First-principles data

1. Sc3CoIn3Ge2 (space group P-62m): GGA-PBEsol near-Fermi-level density of states (DOS, window half-width ≈ 0.2 eV) 0.389 states/eV per atom, G_H 58.75 GPa, E_VRH 146.3 GPa, elastic tensor component C11 167.4 GPa, elastic tensor component C12 62.40 GPa, elastic tensor component C13 63.34 GPa
2. CrSb(10-10) contact on CrN(100): r2SCAN+rVV10 with HSE06 band edges (remark: this method failed a lab check: a barrier's change between two metals on one substrate) n-type SBH 0.62 eV, p-type SBH 1.00 eV
3. Y8BiAs3Te4 (space group R-3m): r2SCAN+rVV10 electric field gradient V_zz at Bi 2.73 ×10²¹ V/m², bismuth electric field gradient (EFG) asymmetry parameter 0.00, Bi NQCC (absolute value) 27.9 MHz, frequency of the uppermost Bi NQR line 4.64 MHz, electric field gradient V_zz at As -0.85 ×10²¹ V/m², arsenic electric field gradient (EFG) asymmetry parameter 0.92
4. Mg2HgZnS4 (space group P-4m2): optB88-vdW hole eff. mass (directional harmonic avg.) 0.521 m_e
5. Rb2NaBiF6 (space group Fm-3m): r²SCAN elastic stiffness C11 79.4 GPa, elastic stiffness C12 18.9 GPa, elastic stiffness C44 14.2 GPa
6. Sc5Ni4Ru (space group P4/mmm): r²SCAN free-carrier plasma energy without interband screening 5.30 eV, minimum unscreened ħω_p over polarizations 5.13 eV, lowest plasmon excitation energy 12.85 eV, quasi-static Q_LSPR (−ε_1/ε_2) at 633 nm 0.15, solar energy absorption of an opaque layer 41 %, daylight transmittance of a 10 nm film 44 %
7. Rb2CdPuS4 (space group P2/m): r2SCAN+rVV10 unsigned on-site spin magnetic moment (Pu, w/ SOC) 3.81 μB, spin contribution to the total magnetic moment with SOC 3.85 μB per formula unit
8. AgGaTe2 (space group I-42d): MACE-MPA-0 (machine-learned potential) wavenumber of the lowest-lying optical phonon at the Brillouin zone centre (negative if imaginary) 33.56 cm^-1
9. BaMn2FeSi2O9 (space group C2): r2SCAN+U elastic stiffness C44 52.0 GPa, elastic stiffness C55 40.9 GPa, elastic stiffness C66 28.3 GPa, elastic stiffness C15 0.1 GPa, elastic stiffness C25 -6.2 GPa, elastic stiffness C35 -15.0 GPa
10. V8Au (space group I4/mmm), -1% biaxial strain in the (001) plane: r²SCAN wavenumber of the lowest-lying optical phonon at the Brillouin zone centre (negative if imaginary) 122.5 cm^-1
11. wurtzite InAs (space group P63mc), holes: r2SCAN + SOC (remark: The undoped crystal's own electrons and holes change the coefficient by 10 μV/K or more up to 10¹⁸ per cm³ at 300 K, up to 10¹⁹ at 600 K and up to 10¹⁹ at 900 K, and the second set's often at heavier doping and lower temperature too. Those values, of which some even have their sign reversed, hang on the gap, and on giving electrons and holes the same relaxation time. r2SCAN usually makes a gap too narrow. HSE06 gives these bands a gap of 0.36 eV) maximum S²σ/τ at 300 K for abs(S) ≥ 100 μV/K 3.9 ×10¹⁰ W/(m K² s), maximum S²σ/τ at 600 K for abs(S) ≥ 100 μV/K 14 ×10¹⁰ W/(m K² s)
12. MgHgZn3Te5 (space group R3m): PET-MAD-S 1.6 (machine-learned potential) volume 31 A^3/atom
13. V3RhGaTe8 (space group R3m): SevenNet-0 (machine-learned potential) elastic tensor component C44 8.76 GPa, VRH Poisson's ratio 0.304, polycrystalline P-wave velocity 2.429 km s⁻¹, aggregate shear-wave velocity V_S 1.290 km s⁻¹, elastic Debye temperature θ_D 144.8 K
14. YMg(100)/Ta5N6(10-10) junction: r2SCAN+rVV10 work of separation W_sep 4.82 J/m^2, shortest nearest-neighbor distance across the interface 2.39 Å, ΔΦ (YMg relative to Ta5N6) -0.979 eV
15. YSiF7 (space group P21): r²SCAN electron density-of-states effective mass 8.0 m_e, effective conduction band density of states (300 K) 5.7e+20 cm⁻³, gap to the next-higher conduction band 0.06 eV, hole mass 40 m_e, hole DOS effective mass 28 m_e, N_v at 300 K 3.8e+21 cm⁻³
16. SnZn2SeS2 (space group C2/m), cell parameters taken from SnNi2SeS2: HSE calculated electronic band gap 0.0 eV
17. Sr3InP3 (space group Pnma): r2SCAN+rVV10 distance between the nearest indium and phosphorus atoms 2.59 Å, distance between the nearest strontium and phosphorus atoms 3.01 Å
18. Cs2PdBi2 (space group Cmcm): r2SCAN+rVV10 E_hull 0.0 meV/atom, cohesive energy 2.73 eV per atom, ρ_calc 6.58 g cm⁻³, spin-orbit-corrected formation energy per atom -0.503 eV per atom
19. Cs2Ag3Br5 (space group C2/m): r2SCAN+rVV10 electron effective mass m_e* along the b direction 0.33 m_e, m_e* at 16° from the (100) plane normal 0.38 m_e, electron effective mass at 16° from the c axis 0.43 m_e
20. Li2FePuO6 (space group R3): r2SCAN+U unsigned on-site spin magnetic moment (Fe, w/ SOC) 3.91 μB, unsigned on-site spin magnetic moment (Pu, w/ SOC) 1.43 μB, spin contribution to the total magnetic moment with SOC 5.94 μB per formula unit
21. CsPbI3 (space group Cmcm), cell parameters taken from TlPbI3: r²SCAN nearest-neighbor distance averaged over all atoms 3.280 Å, average of the 8 shortest interatomic distances from the Cs site 3.785 Å
22. B19 VPt: rVV10 calculated electronic band gap 0.0 eV
23. Sr2PdPt4Al3 (space group P-4m2): r²SCAN density of states at the Fermi energy including spin-orbit interaction 0.44 per eV per atom
24. Ta2NbB2 (space group P4/mbm): r²SCAN colour parameter L* 77, CIE 1976 a* coordinate 2, color parameter b* 1, CIE 1976 a,b chroma 2